Calculated properties

Crystal & Symmetry & Method & Result \\
\hline
Mg2InSn & P4/mmm & DFT (r2SCAN) & absorptive part of the interband relative permittivity at 3 eV 12; absorptive part of the interband relative permittivity at 5 eV 1.7 \\
monoclinic Ca₂MgGa₃ & No. 8 & DFT (r2SCAN) & absorptive part of the interband relative permittivity at 3 eV 14; absorptive part of the interband relative permittivity at 5 eV 4.8 \\
monoclinic YbTaH₇ & No. 11 & DFT (r2SCAN) & absorptive part of the interband relative permittivity at 0.5 eV 9.4; absorptive part of the interband relative permittivity at 0.75 eV 13; absorptive part of the interband relative permittivity at 1 eV 5.4; absorptive part of the interband relative permittivity at 1.25 eV 1.4; absorptive part of the interband relative permittivity at 1.5 eV 0.54; absorptive part of the interband relative permittivity at 2 eV 1.8 \\
orthorhombic Mg₁₄ZnSi & No. 38 & DFT (r2SCAN) & absorptive part of the interband relative permittivity at 0.5 eV 171; absorptive part of the interband relative permittivity at 0.75 eV 125; absorptive part of the interband relative permittivity at 1 eV 83; absorptive part of the interband relative permittivity at 1.25 eV 52; absorptive part of the interband relative permittivity at 1.5 eV 31; absorptive part of the interband relative permittivity at 2 eV 15 \\
CaAu8Zn4 & I4/mmm & DFT (r2SCAN) & absorptive part of the interband relative permittivity at 3 eV 4.7; absorptive part of the interband relative permittivity at 5 eV 5.3 \\
Heusler Ni₂MnSb & No. 225 & DFT (r2SCAN) & absorptive part of the interband relative permittivity at 0.5 eV 24; absorptive part of the interband relative permittivity at 0.75 eV 11; absorptive part of the interband relative permittivity at 1 eV 11; absorptive part of the interband relative permittivity at 1.25 eV 13; absorptive part of the interband relative permittivity at 1.5 eV 13; absorptive part of the interband relative permittivity at 2 eV 11 \\
orthorhombic MgGaAl₆ & No. 38 & DFT (r2SCAN) & absorptive part of the interband relative permittivity at 0.5 eV 184; absorptive part of the interband relative permittivity at 0.75 eV 143; absorptive part of the interband relative permittivity at 1 eV 60; absorptive part of the interband relative permittivity at 1.25 eV 36; absorptive part of the interband relative permittivity at 1.5 eV 32; absorptive part of the interband relative permittivity at 2 eV 32 \\
orthorhombic Cs₂CoBr₄Cl₂ & No. 71 & r2SCAN+U+rVV10 & absorptive part of the interband relative permittivity at 3 eV 3.8; absorptive part of the interband relative permittivity at 5 eV 0.91 \\
Sr2CuZn4Ge3 & P-4m2 & DFT (r2SCAN) & absorptive part of the interband relative permittivity at 0.5 eV 29; absorptive part of the interband relative permittivity at 0.75 eV 18; absorptive part of the interband relative permittivity at 1 eV 21; absorptive part of the interband relative permittivity at 1.25 eV 16; absorptive part of the interband relative permittivity at 1.5 eV 14; absorptive part of the interband relative permittivity at 2 eV 19 \\
hexagonal SrPt₂Si & No. 180 & DFT (r2SCAN) & absorptive part of the interband relative permittivity at 0.5 eV 34; absorptive part of the interband relative permittivity at 0.75 eV 28; absorptive part of the interband relative permittivity at 1 eV 25; absorptive part of the interband relative permittivity at 1.25 eV 23; absorptive part of the interband relative permittivity at 1.5 eV 19; absorptive part of the interband relative permittivity at 2 eV 10 \\
orthorhombic YZn₄ & No. 63 & DFT (r2SCAN) & absorptive part of the interband relative permittivity at 3 eV 13; absorptive part of the interband relative permittivity at 5 eV 8.0 \\
rhombohedral Sc₃NbNi₈ & No. 160 & DFT (r2SCAN) & absorptive part of the interband relative permittivity at 0.5 eV 113; absorptive part of the interband relative permittivity at 0.75 eV 69; absorptive part of the interband relative permittivity at 1 eV 49; absorptive part of the interband relative permittivity at 1.25 eV 49; absorptive part of the interband relative permittivity at 1.5 eV 52; absorptive part of the interband relative permittivity at 2 eV 22 \\
tetragonal Y₂Pd₄CuGa₃ & No. 115 & DFT (r2SCAN) & absorptive part of the interband relative permittivity at 0.5 eV 98; absorptive part of the interband relative permittivity at 0.75 eV 55; absorptive part of the interband relative permittivity at 1 eV 40; absorptive part of the interband relative permittivity at 1.25 eV 27; absorptive part of the interband relative permittivity at 1.5 eV 18; absorptive part of the interband relative permittivity at 2 eV 11 \\
tetragonal Ho₅Au₂Sb & No. 140 & DFT (r2SCAN) & absorptive part of the interband relative permittivity at 3 eV 7.5; absorptive part of the interband relative permittivity at 5 eV 7.4 \\
hexagonal YPdAl & No. 189 & DFT (r2SCAN) & absorptive part of the interband relative permittivity at 0.5 eV 60; absorptive part of the interband relative permittivity at 0.75 eV 53; absorptive part of the interband relative permittivity at 1 eV 33; absorptive part of the interband relative permittivity at 1.25 eV 22; absorptive part of the interband relative permittivity at 1.5 eV 15; absorptive part of the interband relative permittivity at 2 eV 14 \\
ThIrIn5 & P4/mmm & DFT (r2SCAN) & absorptive part of the interband relative permittivity at 3 eV 14; absorptive part of the interband relative permittivity at 5 eV 8.9 \\
trigonal ordered Ba₀.₂₅Sr₀.₇₅Mg₂ & No. 156 & DFT (r2SCAN) & absorptive part of the interband relative permittivity at 3 eV 5.5; absorptive part of the interband relative permittivity at 5 eV 1.9 \\
orthorhombic YbPtGe & No. 62 & DFT (r2SCAN) & absorptive part of the interband relative permittivity at 3 eV 9.8; absorptive part of the interband relative permittivity at 5 eV 8.3 \\
orthorhombic SrAg₅Se₄ & No. 71 & DFT (r2SCAN) & absorptive part of the interband relative permittivity at 3 eV 3.3; absorptive part of the interband relative permittivity at 5 eV 7.7 \\
cubic EuTiO₃ & No. 221 & DFT (r2SCAN) & absorptive part of the interband relative permittivity at 0.5 eV 22; absorptive part of the interband relative permittivity at 0.75 eV 14; absorptive part of the interband relative permittivity at 1 eV 6.4; absorptive part of the interband relative permittivity at 1.25 eV 3.0; absorptive part of the interband relative permittivity at 1.5 eV 2.1; absorptive part of the interband relative permittivity at 2 eV 1.5 \\
La2Cu3Al & P63/mmc & DFT (r2SCAN) & absorptive part of the interband relative permittivity at 0.5 eV 40; absorptive part of the interband relative permittivity at 0.75 eV 36; absorptive part of the interband relative permittivity at 1 eV 57; absorptive part of the interband relative permittivity at 1.25 eV 47; absorptive part of the interband relative permittivity at 1.5 eV 39; absorptive part of the interband relative permittivity at 2 eV 27 \\
rhombohedral Ti₃Nb₃Au₂ & No. 155 & DFT (r2SCAN) & absorptive part of the interband relative permittivity at 0.5 eV 92; absorptive part of the interband relative permittivity at 0.75 eV 81; absorptive part of the interband relative permittivity at 1 eV 64; absorptive part of the interband relative permittivity at 1.25 eV 56; absorptive part of the interband relative permittivity at 1.5 eV 46; absorptive part of the interband relative permittivity at 2 eV 29 \\
tetragonal Sr₂RhPd₃In₄ & No. 115 & DFT (r2SCAN) & absorptive part of the interband relative permittivity at 3 eV 5.9; absorptive part of the interband relative permittivity at 5 eV 4.5 \\
monoclinic Y₆AuTe₃Se₂ & No. 12 & r2SCAN+rVV10 & absorptive part of the interband relative permittivity at 0.5 eV 30; absorptive part of the interband relative permittivity at 0.75 eV 28; absorptive part of the interband relative permittivity at 1 eV 23; absorptive part of the interband relative permittivity at 1.25 eV 17; absorptive part of the interband relative permittivity at 1.5 eV 12; absorptive part of the interband relative permittivity at 2 eV 7.8 \\
Y3MgC4 & Immm & DFT (r2SCAN) & absorptive part of the interband relative permittivity at 0.5 eV 30; absorptive part of the interband relative permittivity at 0.75 eV 25; absorptive part of the interband relative permittivity at 1 eV 21; absorptive part of the interband relative permittivity at 1.25 eV 16; absorptive part of the interband relative permittivity at 1.5 eV 17; absorptive part of the interband relative permittivity at 2 eV 11 \\
BaPt2Au4 & I4/mmm & DFT (r2SCAN) & absorptive part of the interband relative permittivity at 0.5 eV 24; absorptive part of the interband relative permittivity at 0.75 eV 34; absorptive part of the interband relative permittivity at 1 eV 36; absorptive part of the interband relative permittivity at 1.25 eV 31; absorptive part of the interband relative permittivity at 1.5 eV 25; absorptive part of the interband relative permittivity at 2 eV 17 \\
PdAu2Ga4 & C2/m & DFT (r2SCAN) & absorptive part of the interband relative permittivity at 3 eV 15; absorptive part of the interband relative permittivity at 5 eV 5.3 \\
tetragonal La₂Ni₃GaSn₄ & No. 115 & DFT (r2SCAN) & absorptive part of the interband relative permittivity at 0.5 eV 48; absorptive part of the interband relative permittivity at 0.75 eV 31; absorptive part of the interband relative permittivity at 1 eV 24; absorptive part of the interband relative permittivity at 1.25 eV 21; absorptive part of the interband relative permittivity at 1.5 eV 20; absorptive part of the interband relative permittivity at 2 eV 16 \\
rhombohedral LaMgAg₄Al₂ & No. 166 & DFT (r2SCAN) & absorptive part of the interband relative permittivity at 3 eV 12; absorptive part of the interband relative permittivity at 5 eV 5.2 \\
tetragonal RuZn₃ & No. 139 & DFT (r2SCAN) & absorptive part of the interband relative permittivity at 0.5 eV 36; absorptive part of the interband relative permittivity at 0.75 eV 24; absorptive part of the interband relative permittivity at 1 eV 21; absorptive part of the interband relative permittivity at 1.25 eV 24; absorptive part of the interband relative permittivity at 1.5 eV 25; absorptive part of the interband relative permittivity at 2 eV 16 \\
cubic MoMnRuAl & No. 216 & DFT (r2SCAN) & absorptive part of the interband relative permittivity at 0.5 eV 114; absorptive part of the interband relative permittivity at 0.75 eV 73; absorptive part of the interband relative permittivity at 1 eV 47; absorptive part of the interband relative permittivity at 1.25 eV 29; absorptive part of the interband relative permittivity at 1.5 eV 25; absorptive part of the interband relative permittivity at 2 eV 29 \\
orthorhombic Ti₅Rh₆Au & No. 71 & DFT (r2SCAN) & absorptive part of the interband relative permittivity at 0.5 eV 51; absorptive part of the interband relative permittivity at 0.75 eV 39; absorptive part of the interband relative permittivity at 1 eV 35; absorptive part of the interband relative permittivity at 1.25 eV 32; absorptive part of the interband relative permittivity at 1.5 eV 28; absorptive part of the interband relative permittivity at 2 eV 23 \\